DFT results

## InIr2Nb2(100) slab (space group P4/mbm), 3.8 Å thin film
PBEsol+DMFT results
γel: 14.325 mJ/(mol K²)

## YZrFe4 (space group F-43m)
r2SCAN, quasi-harmonic to first order, at constant pressure, with the electrons' part, if any results
r2SCAN-calculated heat capacity Cp at 300 K: 142.8 J/(mol K)

## PdRhNi2AsP (space group P4mm)
PBEsol+DMFT results
γel: 8.004 mJ/(mol K²)

## La2PdZn (space group P21/m)
DFT (r2SCAN) results
convex hull distance ΔE_hull: 29 meV per atom
cohesive energy per atom: 3.92 eV atom⁻¹
density of states at the Fermi level: 0.81 per eV per atom
band-structure Sommerfeld coefficient γ_band: 7.68 mJ/(mol K²)
crystal density: 7.00 g/cm^3

## Au2Co7 (space group P-31m)
PBEsol+DMFT results
γel: 187.92 mJ/(mol K²)

## La4As3O4 (space group Amm2)
DFT (r2SCAN) results
convex hull distance ΔE_hull: 0.0 meV per atom
cohesive energy per atom: 6.01 eV atom⁻¹
density of states at the Fermi level: 0.07 per eV per atom
band-structure Sommerfeld coefficient γ_band: 1.9 mJ/(mol K²)
crystal density: 5.95 g/cm^3

## Rb8Au3O2 (space group P-1)
DFT (r2SCAN) results
convex hull distance ΔE_hull: 57 meV per atom
cohesive energy per atom: 2.28 eV atom⁻¹
density of states at the Fermi level: 0.22 per eV per atom
band-structure Sommerfeld coefficient γ_band: 6.6 mJ/(mol K²)
crystal density: 4.96 g/cm^3
formation energy E_f calculated with spin–orbit coupling (SOC): -0.576 eV atom⁻¹

## RuCrAs2 (space group Pmn2_1)
DFT (r2SCAN) results
convex hull distance ΔE_hull: 29 meV per atom
cohesive energy per atom: 4.23 eV atom⁻¹
density of states at the Fermi level: 0.37 per eV per atom
band-structure Sommerfeld coefficient γ_band: 3.44 mJ/(mol K²)
crystal density: 8.08 g/cm^3

## Ti4TaNi5Sn5 (space group R3m)
DFT (r2SCAN) results
convex hull distance ΔE_hull: 14 meV per atom
cohesive energy per atom: 4.91 eV atom⁻¹
density of states at the Fermi level: 0.29 per eV per atom
band-structure Sommerfeld coefficient γ_band: 10.3 mJ/(mol K²)
crystal density: 8.08 g/cm^3
formation energy E_f calculated with spin–orbit coupling (SOC): -0.496 eV atom⁻¹

## BiTi2As3 (space group Fmm2)
PBEsol+DMFT results
γel: 1.596 mJ/(mol K²)

## Cu3WTe4 (space group P-43m)
r2SCAN+rVV10 results
convex hull distance ΔE_hull: 77 meV per atom
cohesive energy per atom: 3.86 eV atom⁻¹
density of states at the Fermi level: 0.54 per eV per atom
band-structure Sommerfeld coefficient γ_band: 10.24 mJ/(mol K²)
crystal density: 7.43 g/cm^3
formation energy E_f calculated with spin–orbit coupling (SOC): -0.005 eV atom⁻¹

## Hg2Mg3Ba (space group C2/m)
a learned potential, harmonic, at constant volume, without any electrons' part, on a structure that the potential relaxed and DFT didn't results
harmonic heat capacity at 298 K by a learned potential: 144.0 J/(mol K)